According to a dielectric-dependent hybrid + spin-orbit coupling, the interface of β-Ga$_{1.75}$Al$_{0.25}$O$_3$ with β-Ga$_{1.25}$Al$_{0.75}$O$_3$ on β-Al$_{0.5}$Ga$_{1.5}$O$_3$(001) has a conduction band lineup (β-Ga1.25Al0.75O3 measured from β-Ga1.75Al0.25O3) of 0.459 eV, a computed energy gap of β-Ga1.75Al0.25O3 of 5.348 eV and a computed energy gap of β-Ga1.25Al0.75O3 of 5.868 eV. According to r²SCAN+U, Ga2AlVO6 (C2/c) (at 600 K) has a 50% quantile of the κ$_L$-weighted phonon frequency distribution for a 100 nm grain size of 97 cm^-1 and a 90% quantile of the κ$_L$-weighted phonon frequency distribution for a 100 nm grain size of 275 cm^-1. According to r²SCAN+rVV10, Ag$_2$Br$_{13}$ (P$\bar{1}$) has an average Bader charge of Ag of 0.65 e and an average Bader charge of Br of -0.10 e. According to r²SCAN, Au$_2$Sn$_2$Sr (C2/m) has a Sr-4d N(E$_F$) per eV per Sr atom of 0.36, an Au-5d N(E$_F$) per eV per Au atom of 0.10, a Sn-5s N(E$_F$) per eV per Sn atom of 0.051 and a Sn-5p N(E$_F$) per eV per Sn atom of 0.48. At the r²SCAN level, Cu$_3$F$_{12}$K$_2$Mg (R$\bar{3}$m) shows a spin polarization P of the electric current of -62 %. According to r²SCAN+U, F$_6$KTlW (P$\bar{3}$1c) has an energy above the convex hull of 34 meV/atom and a volumetric mass density of 5.11 g cm⁻³. According to r²SCAN+rVV10, Cr$_2$Ti$_3$ (I4/mmm) (remark: doubtful: it includes the strain energy of another functional's geometry) has a heat of formation of 0.20 eV/atom. According to r²SCAN, NpMn2Si2 (I4/mmm) has a maximum spin moment within an atomic sphere of 3.67 μ_B.